DFT results

DFT-PBEsol run on trigonal HfWCN in P3m1 finished: cell volume (4 atoms) = 43.98 Å³
r²SCAN+U run on Mn3O4 in Pbcm finished: volume of the unit cell = 285.6 Å³, number of formula units Z = 4
DFT-r2SCAN run on rock-salt ScAs finished: unit cell volume (8 atoms) = 164.8 Å³, volume per atom = 20.60 Å³
bond-order (force field) run on zinc-blende CdTe in F-43m finished: unit cell volume = 272.7 Å³, number of atoms in the cell = 8
CHGNet 0.3.0 (machine-learned potential) run on rock-salt InTe finished: cell volume = 249.1 Å³, number of atoms in the cell = 8, volume per atom = 31.13 Å³
DFT-PBE run on PbSnSTe in R3m finished: unit-cell volume (hexagonal axes, Z = 3) = 358.4 Å³
DFT-r2SCAN run on monoclinic Co3CuAl4 intermetallic in P2/m finished: unit cell volume = 94.91 Å³, number of atoms in the cell = 8, volume per atom = 11.86 Å³
DFT-r2SCAN run on purple gold (AuAl2) finished: unit cell volume (Z = 4) = 216.5 Å³, volume per atom = 18.05 Å³
SCAN+rVV10 run on orthorhombic HfPb3O8 (hafnium lead oxide) in Immm finished: unit cell volume (Z = 2) = 324.3 Å³, volume per atom = 13.51 Å³
MACE-MPA-0 (machine-learned potential) run on orthorhombic CsNO in Amm2 (remark: doubtful: it relaxed to a cell whose proportions differ from the given one's by over 8%) finished: conventional cell volume (6 atoms) = 150.0 Å³
DFT-PBEsol run on Pd2Co3In3 in P-62m finished: volume of the conventional unit cell = 128.0 Å³, number of formula units Z = 1
DFT-HSE06 run on orthorhombic PbTi2SnO6 (lead titanium tin oxide) in Amm2 finished: volume of the conventional unit cell = 271.9 Å³, number of formula units Z = 2
DFT-PBEsol run on orthorhombic perovskite BaTiO3 finished: conventional cell volume (10 atoms) = 126.8 Å³
DFT-PBEsol run on SiO2 in C2221 finished: volume of the conventional unit cell (Z = 8) = 367.0 Å³, volume per atom = 15.29 Å³
BEEF-vdW run on tetragonal LiHgPS4 in I-4 finished: unit cell volume (Z = 2) = 342.5 Å³
DFT-r2SCAN run on orthorhombic YMoN2 (yttrium molybdenum nitride) in Pnma finished: volume of the conventional unit cell (16 atoms) = 192.0 Å³
DFT-r2SCAN run on trigonal Li2Ti4O9 (lithium titanium oxide) in P-3c1 finished: unit-cell volume = 301.2 Å³, number of atoms in the cell = 30
rev-vdW-DF2 run on Ti2SeS5 in Pm finished: cell volume = 151.8 Å³, number of formula units Z = 1
DFT-r2SCAN run on marcasite-type FeP2 in Pnnm finished: cell volume = 75.42 Å³, number of formula units Z = 2
vdW-DF-cx run on orthorhombic CoPtSi2 (cobalt platinum silicide) in Pmc21 finished: volume of the conventional unit cell (8 atoms) = 106.8 Å³
r²SCAN+rVV10 run on Pb2La2O7 in Fd-3m finished: unit cell volume (Z = 8) = 1324 Å³
DFT-r2SCAN run on hexagonal SrIn3 intermetallic in P63/mmc finished: unit-cell volume = 231.3 Å³, number of formula units Z = 2, volume per atom = 28.91 Å³
DFT-r2SCAN run on Sr2RhAg in P21/m finished: unit-cell volume (8 atoms) = 224.2 Å³
DFT-r2SCAN run on CsBaTa2O6F in P4/mmm finished: cell volume = 179.2 Å³, number of atoms in the cell = 11, volume per atom = 16.29 Å³
DFT-r2SCAN run on tetragonal GdPd2Si2 (gadolinium palladium silicide) in I4/mmm finished: unit-cell volume = 171.8 Å³, number of formula units Z = 2
DFT-r2SCAN run on cubic KNa2Bi intermetallic in Fm-3m finished: unit-cell volume = 486.4 Å³, number of atoms in the cell = 16, volume per atom = 30.40 Å³
DFT-r2SCAN run on rhombohedral PbZnF6 (lead zinc fluoride) in R-3 finished: cell volume V (hexagonal axes) = 331.9 Å³, number of formula units Z = 3
r²SCAN+SOC run on orthorhombic Hg4SSeTe2 in Amm2 finished: cell volume V (16 atoms) = 498.9 Å³
DFT-PBE run on tetragonal LiBiSe2 (lithium bismuth selenide) in P4mm finished: unit-cell volume (4 atoms) = 103.0 Å³, volume per atom = 25.76 Å³
DFT (LDA) run on cubic GaCu3 intermetallic in Pm-3m finished: cell volume = 46.36 Å³, number of formula units Z = 1, volume per atom = 11.59 Å³
DFT-PBEsol run on monoclinic Y2Zn2Cu intermetallic in C2/m finished: volume of the unit cell = 397.9 Å³, number of formula units Z = 4
DFT-PBEsol run on kagome Fe3Sn2 in R-3m finished: cell volume (hexagonal axes) = 463.2 Å³, number of atoms in the cell = 30